Formula; Space group; Method; Result; expt.
Mn2Pd8S; Immm; r²SCAN; "3d orbital population per Mn atom (occupied states) 5.4; barycentre of the filled part of the Mn 3d band referenced to the Fermi energy -2.98 eV; 4d orbital population per Pd atom (occupied states) 9.3; barycentre of the filled part of the Pd 4d band referenced to the Fermi energy -2.78 eV; 3p orbital population per S atom (occupied states) 4.3; barycentre of the filled part of the S 3p band referenced to the Fermi energy -6.14 eV"; -
gray arsenic; -; revPBE+D3; "shear modulus (isotropic average) 51.0 GPa; E (polycrystalline average) 121 GPa; aggregate Poisson's ratio 0.184; elastic constant C11 166 GPa; elastic constant C12 39.9 GPa; elastic constant C13 32.3 GPa"; Young's modulus = 75.8 GPa, C11 = 123.6 GPa (α-As), C12 = 19.7 GPa (α-As), C13 = 64.3 GPa (trigonal, single crystal, 298 K)